Calculated properties

1. Ba$_2$ZnNpS$_5$ (barium zinc neptunium sulfide) [Cmc2$_1$]: r²SCAN+rVV10 shifted to the HSE06 gap zero-frequency electronic refractive index 2.30, high-frequency relative permittivity 5.27, optical constant n at 589 nm 2.41, long-wavelength birefringence 0.113, birefringence (λ = 589 nm) 0.154, direct absorption onset at α = 1 μm⁻¹ 2.72 eV
2. RbAcSnS$_4$ (rubidium actinium tin sulfide) [P2$_1$/m]: r²SCAN+rVV10 shifted to the HSE06 gap zero-frequency electronic refractive index 2.16, high-frequency relative permittivity 4.65, optical constant n at 589 nm 2.24, long-wavelength birefringence 0.080, birefringence (λ = 589 nm) 0.097, Abbe number V$_d$ 17
3. Ga3HfBr7 [Cm]: r²SCAN+rVV10 shifted to the HSE06 gap zero-frequency electronic refractive index 2.21, high-frequency relative permittivity 4.87, optical constant n at 589 nm 2.34, long-wavelength birefringence 0.079, birefringence (λ = 589 nm) 0.114, Abbe number V$_d$ 11
4. LaP7 [P21/c]: r²SCAN shifted to the HSE06 gap zero-frequency electronic refractive index 3.44, high-frequency relative permittivity 11.8, optical constant n at 589 nm 4.12, long-wavelength birefringence 0.121, birefringence (λ = 589 nm) 0.388, direct absorption onset at α = 1 μm⁻¹ 1.66 eV
5. SnN2Se2 [C2/m]: r²SCAN+rVV10 shifted to the HSE06 gap zero-frequency electronic refractive index 2.43, high-frequency relative permittivity 5.90, optical constant n at 589 nm 2.68, long-wavelength birefringence 0.278, birefringence (λ = 589 nm) 0.453, direct absorption onset at α = 1 μm⁻¹ 2.03 eV
6. ZnNiPuO$_6$ (zinc nickel plutonium oxide) [C2/c]: r²SCAN+U shifted to the HSE06 gap zero-frequency electronic refractive index 2.61, high-frequency relative permittivity 6.83, optical constant n at 589 nm 2.98, long-wavelength birefringence 0.418, birefringence (λ = 589 nm) 0.579, direct absorption onset at α = 1 μm⁻¹ 2.23 eV
7. Cs$_2$LaCuCl$_6$ (cesium lanthanum copper chloride) [Fm$\bar{3}$m]: r²SCAN+rVV10 shifted to the HSE06 gap zero-frequency electronic refractive index 1.76, high-frequency relative permittivity 3.11, optical constant n at 589 nm 1.79, Abbe number V$_d$ 35, direct absorption onset at α = 1 μm⁻¹ 4.47 eV, calculated blueshift of the absorption onset from the bandgap 0.31 eV
8. InRhF$_6$ (indium rhodium fluoride) [C2/m]: r²SCAN+rVV10 shifted to the HSE06 gap zero-frequency electronic refractive index 1.66, high-frequency relative permittivity 2.74, optical constant n at 589 nm 1.68, long-wavelength birefringence 0.124, birefringence (λ = 589 nm) 0.136, Abbe number V$_d$ 38
9. CsBiBeS$_3$ (cesium bismuth beryllium sulfide) [P2$_1$/m]: r²SCAN shifted to the HSE06 gap+SOC zero-frequency electronic refractive index 2.48, high-frequency relative permittivity 6.17, optical constant n at 589 nm 2.88, long-wavelength birefringence 0.282, birefringence (λ = 589 nm) 0.602, direct absorption onset at α = 1 μm⁻¹ 2.18 eV
10. Ti$_2$Pd$_2$AlSb (titanium palladium aluminum antimonide) [I$\bar{4}$2d]: r²SCAN shifted to the HSE06 gap zero-frequency electronic refractive index 4.59, high-frequency relative permittivity 21.1, optical constant n at 589 nm 4.48, long-wavelength birefringence 0.032, birefringence (λ = 589 nm) 0.030, direct absorption onset at α = 1 μm⁻¹ 1.08 eV
11. Cs3BaMg2F9 [P-3m1]: r²SCAN shifted to the HSE06 gap zero-frequency electronic refractive index 1.53, high-frequency relative permittivity 2.33, optical constant n at 589 nm 1.53, long-wavelength birefringence 0.002, birefringence (λ = 589 nm) 0.003, Abbe number V$_d$ 89
12. Ca2ZrSi4O12 [P21/m]: r²SCAN shifted to the HSE06 gap zero-frequency electronic refractive index 1.64, high-frequency relative permittivity 2.69, optical constant n at 589 nm 1.65, long-wavelength birefringence 0.012, birefringence (λ = 589 nm) 0.013, Abbe number V$_d$ 61; vs experimental value: Ca2ZrSi4O12 (phase not stated): refractive index 1.653 (at 589 nm, least principal value)